compound, symmetry, method, result
Na2LiBiO4, Fmmm, r2SCAN, unit cell volume (32 atoms) 401.4 Å³
Mg2Si2PSb3, C2, OFR2, conventional cell volume 434.0 Å³; number of formula units Z 2; volume per atom 27.13 Å³
Zn2Ti3O8, C2/m, r2SCANh, unit cell volume 286.8 Å³; number of formula units Z 2
YFeCo4, Cmmm, r2SCAN, unit cell volume (Z = 2) 168.8 Å³
Sr9Cd4Bi8Te, Pbam, r2SCAN+rVV10, volume of the unit cell 1515 Å³; number of atoms in the cell 44
sigma-phase W2Os, -, r2SCAN, volume of the unit cell (30 atoms) 463.5 Å³; volume per atom 15.45 Å³
CdZn3O4, Amm2, PBE, conventional cell volume 215.7 Å³; number of atoms in the cell 16
B1 potassium hydride, -, r2SCAN, cell volume 181.1 Å³; number of atoms in the cell 8
LuNi2 Laves phase, Fd-3m, PBEsol, volume of the unit cell 337.9 Å³; number of formula units Z 8
ScMo5, C2/m, r2SCAN+D3(BJ), volume of the unit cell 191.9 Å³; number of formula units Z 2; volume per atom 15.99 Å³
LuCuSi, P6_3/mmc, r2SCAN, cell volume V 104.2 Å³; number of atoms in the cell 6
La2PdPtGe4, Amm2, r2SCAN, cell volume 339.2 Å³; number of formula units Z 2
Li2SrSnS4, I-42m, r2SCAN+rVV10, volume of the conventional unit cell 352.5 Å³; number of atoms in the cell 16
BiAsS3, Pnma, HSE06, unit-cell volume 509.2 Å³; number of atoms in the cell 20
YSc4N5, I4/m, PBEsol, cell volume 236.1 Å³; number of formula units Z 2
CaMgO2 (calcium magnesium oxide), P-4m2, HSE06, unit cell volume (4 atoms) 58.32 Å³; volume per atom 14.58 Å³
CaZrPt, P4/nmm, r2SCAN, volume of the conventional unit cell 153.8 Å³; number of atoms in the cell 6; volume per atom 25.63 Å³
Pu2SiO5, C2/c, r2SCAN+U, conventional cell volume 960.6 Å³; number of formula units Z 8; volume per atom 15.01 Å³
LaIn2, P6/mmm, r2SCAN, volume of the conventional unit cell (3 atoms) 84.90 Å³
Ni3CdP, Pm-3m, MACE-MPA-0 (machine-learned potential), unit cell volume 73.69 Å³; number of formula units Z 1
MgRhCu2, I4/mmm, LDA, volume of the unit cell (8 atoms) 102.7 Å³; volume per atom 12.84 Å³
CoNiCu, I4mm, EAM (force field), conventional cell volume 67.61 Å³; number of atoms in the cell 6
SnSi5C4Ge2, P3m1, GFN1-xTB (tight binding), conventional cell volume (12 atoms) 179.8 Å³
Ti2PtNiSi2, R3m, BLYP, "unit cell volume (hexagonal axes, Z = 3) 296.4 Å³"
Ca2HfZrP4, P2/m, HISS, cell volume 168.6 Å³; number of formula units Z 1
NaCl-type rubidium hydride, -, BLYP, volume of the unit cell 231.5 Å³; number of formula units Z 4
Ti8Si, I4/mmm, r2SCAN, unit cell volume (Z = 2) 296.1 Å³; volume per atom 16.45 Å³
CoCu2Al4, C2/m, PET-OMat-S (machine-learned potential), unit cell volume (Z = 2) 190.1 Å³
BiIn3Se2Te4, Imm2, PET-OMAD-S (machine-learned potential), unit-cell volume 567.4 Å³; number of atoms in the cell 20; volume per atom 28.37 Å³
BaAlGaO3Br2, P-62c, PBEsol, conventional cell volume 297.8 Å³; number of atoms in the cell 16
CdFeIr2, Fm-3m, PBEsol, volume of the unit cell 235.7 Å³; number of formula units Z 4
Y4Cd2MgZnAs4O4, I-42m, HSE06, unit cell volume 588.8 Å³; number of atoms in the cell 32